formula	symmetry	theory	result
CsNa2TeCl	Cmcm	r²SCAN+rVV10	me* (DOS) 0.30 m_e; CB effective density of states at 300 K 4.1e+18 cm^-3; energy separation to the next conduction band 1.23 eV; mh 1.3 m_e; valence-band density-of-states effective mass 2.8 m_e; Nv at 300 K 1.2e+20 cm^-3
Eu3Gd(PO4)4	Cm	DFT-r2SCAN	me* (DOS) 18 m_e; CB effective density of states at 300 K 2e+21 cm^-3; gap to the next-higher conduction band in the same spin channel 0.00 eV; ΔE from CBM to opposite-spin CBM 3.84 eV; mh 31 m_e; valence-band density-of-states effective mass 9.7 m_e
Bi3FeCr2O12	C2/c	r²SCAN+U	me* (DOS) 5.1 m_e; CB effective density of states at 300 K 2.9e+20 cm^-3; gap to the next-higher conduction band in the same spin channel 0.00 eV; mh 3.8 m_e; valence-band density-of-states effective mass 5.1 m_e; Nv at 300 K 2.9e+20 cm^-3
Cs2Pd(SO4)2	P-1	DFT-r2SCAN	me* (DOS) 14 m_e; CB effective density of states at 300 K 1.4e+21 cm^-3; energy separation to the next conduction band 3.48 eV; mh 10 m_e; valence-band density-of-states effective mass 13 m_e; Nv at 300 K 1.2e+21 cm^-3
KAgThCl6	P-31c	r²SCAN+rVV10	me* (DOS) 39 m_e; CB effective density of states at 300 K 6.2e+21 cm^-3; energy separation to the next conduction band 0.00 eV; mh 43 m_e; valence-band density-of-states effective mass 23 m_e; Nv at 300 K 2.8e+21 cm^-3
CsNa2BiCl6	R3	r²SCAN+rVV10	me* (DOS) 1.2 m_e; CB effective density of states at 300 K 3.3e+19 cm^-3; energy separation to the next conduction band 0.28 eV; mh 8.6 m_e; valence-band density-of-states effective mass 13 m_e; Nv at 300 K 1.2e+21 cm^-3
Dy2CBrCl	P3m1	r²SCAN+rVV10	me* (DOS) 1.5 m_e; CB effective density of states at 300 K 4.6e+19 cm^-3; energy separation to the next conduction band 3.43 eV
Fr2NaMoI6	Fm-3m	r²SCAN+U+rVV10	me* (DOS) 0.66 m_e; CB effective density of states at 300 K 1.3e+19 cm^-3; gap to the next-higher conduction band in the same spin channel 0.32 eV; mh 1.3 m_e; valence-band density-of-states effective mass 4.4 m_e; Nv at 300 K 2.3e+20 cm^-3